Compound, Symmetry, Method, Calculated portion of the bandgap spanned by surface states [eV], Calculated in-gap extent of occupied surface states above the bulk VBM [eV], Calculated extension of empty surface states into the gap from the conduction band edge [eV]
Ag2CdSnSe2S2, Pc, a search for surface states (r2SCAN+rVV10), 0.04, 0.04, 0.00